Simulation summary

We ran r2SCAN on CdAs2O6 [P-31m, trigonal] (at a temperature of 600 K) and found that its phonon thermal conductivity in the a direction inside one 100 nm grain is 6.2 W m⁻¹ K⁻¹, its lattice thermal conductivity along the b axis within a single 100 nm grain is 6.2 W m⁻¹ K⁻¹ and its phonon thermal conductivity in the c direction inside one 100 nm grain is 2.4 W m⁻¹ K⁻¹.